Computed values

1. Pd$_4$Sb (#2): DFT (r2SCAN) crystal density 11.27 g/cm^3, decomposition energy (negative if stable) 6 meV per atom, E$_{coh}$ 4.14 eV per atom, total density of states (TDOS) at E$_F$ 0.46 per eV per atom
2. NiO$_{12}$P$_4$ (#2): r²SCAN+U crystal density 2.74 g/cm^3
3. BiCu$_8$ (#162), treated as non-magnetic: optB86b-vdW crystal density 9.78 g/cm^3, total density of states (TDOS) at E$_F$ 0.309 per eV per atom
4. BO (Immm): DFT (r2SCAN) crystal density 1.85 g/cm^3, decomposition energy (negative if stable) 240 meV per atom, E$_{coh}$ 6.39 eV per atom
5. Ti2Ru3In (P4/mmm): DFT (r2SCAN) crystal density 9.428 g/cm^3, average nearest-neighbor distance 2.654 Å, lattice constant a 3.097 Å, c 9.435 Å, ⟨d⟩ from the Ti site to its 8 NNs 2.646 Å
6. AlIn$_2$N$_3$ (#36): r²SCAN+rVV10 crystal density 6.12 g/cm^3, decomposition energy (negative if stable) 8 meV per atom, E$_{coh}$ 4.56 eV per atom
7. Bi$_2$Na (#227): DFT (r2SCAN) crystal density 7.108 g/cm^3, average nearest-neighbor distance 3.506 Å, lattice constant a 9.376 Å, ⟨d⟩ from the Na site to its 16 NNs 3.930 Å
8. a-LaSiMgO$_x$ (La:Si:Mg = 51:41:8): a learned potential density (d) 4.724 g/cm^3, atomic number density 68.364 atoms/nm³, cation coordination number (average) 5.782
9. O$_6$RbSbW (#46): DFT (r2SCAN) crystal density 5.93 g/cm^3, decomposition energy (negative if stable) -38 meV per atom, E$_{coh}$ 5.23 eV per atom
10. a-SiAlO$_x$ (Si:Al = 85:15): r²SCAN+rVV10 (remark: a learned potential made the glass) mass per unit volume 2.341 g/cm^3, Young's modulus (Y) 73.490 GPa, avg. CN of cations 4.020, bond length averaged over all bonds 1.636 Å, energy of formation from the elements -2.975 eV per atom
11. AsB$_2$P (#26): DFT (r2SCAN) crystal density 4.193 g/cm^3, average nearest-neighbor distance 1.984 Å, average distance from P to its 4 nearest neighbors 1.973 Å, average distance from As to its 4 nearest neighbors 2.062 Å
12. Li2Zr3Sn3N (P63/mcm): DFT (r2SCAN) crystal density 6.54 g/cm^3, decomposition energy (negative if stable) 24 meV per atom, E$_{coh}$ 4.66 eV per atom, total density of states (TDOS) at E$_F$ 0.47 per eV per atom
13. CdHg$_4$SeTe$_4$ (#160): DFT (r2SCAN) crystal density 7.292 g/cm^3, average nearest-neighbor distance 2.792 Å, lattice constant a 4.598 Å, c 56.12 Å, ⟨d⟩ from the Cd site to its 4 NNs 2.828 Å
14. a-SiLaCaO$_x$ (Si:La:Ca = 58:30:12): r²SCAN+rVV10 (remark: a learned potential made the glass) volumetric mass density 3.91 g/cm^3
15. FeMnO$_2$ (#12): r²SCAN+U crystal density 5.59 g/cm^3, decomposition energy (negative if stable) 37 meV per atom
16. Ba$_2$CaO$_6$W (#12): DFT (r2SCAN) crystal density 6.66 g/cm^3
17. B$_2$Fe$_2$W (#65): DFT (r2SCAN) crystal density 10.97 g/cm^3, decomposition energy (negative if stable) 167 meV per atom, E$_{coh}$ 6.09 eV per atom, total density of states (TDOS) at E$_F$ 0.41 per eV per atom
18. amorphous Zr76Y16La8 oxide: r²SCAN+rVV10 (remark: a learned potential made the glass) mass per unit volume 5.518 g/cm^3, Young's modulus (Y) 132.111 GPa, avg. CN of cations 6.554, bond length averaged over all bonds 2.195 Å, energy of formation from the elements -3.719 eV per atom
19. amorphous Si81Al19 oxynitride with 70% N: r²SCAN+rVV10 (remark: a learned potential made the glass) mass per unit volume 2.961 g/cm^3, Young's modulus (Y) 207.634 GPa, avg. CN of cations 4.040, bond length averaged over all bonds 1.744 Å, energy of formation from the elements -1.622 eV per atom
20. amorphous Ta58La42 oxide: r²SCAN+rVV10 (remark: a learned potential made the glass) volumetric mass density 7.33 g/cm^3
21. BiLa$_2$Pb (#166): r²SCAN+rVV10 crystal density 7.98 g/cm^3, decomposition energy (negative if stable) 96 meV per atom, E$_{coh}$ 4.48 eV per atom, total density of states (TDOS) at E$_F$ 0.74 per eV per atom
22. Ta2FeCo3Al2 (Pn-3m): DFT (r2SCAN) crystal density 10.38 g/cm^3, decomposition energy (negative if stable) 20 meV per atom, E$_{coh}$ 5.67 eV per atom, total density of states (TDOS) at E$_F$ 0.22 per eV per atom
23. C$_2$ReY$_2$ (#62): DFT (r2SCAN) crystal density 7.75 g/cm^3, decomposition energy (negative if stable) -52 meV per atom, E$_{coh}$ 6.75 eV per atom, total density of states (TDOS) at E$_F$ 0.38 per eV per atom
24. amorphous Zn60Sn40 oxide: r²SCAN+rVV10 (remark: a learned potential made the glass) mass per unit volume 6.182 g/cm^3, Young's modulus (Y) 112.346 GPa, avg. CN of cations 5.004, bond length averaged over all bonds 2.032 Å, energy of formation from the elements -1.666 eV per atom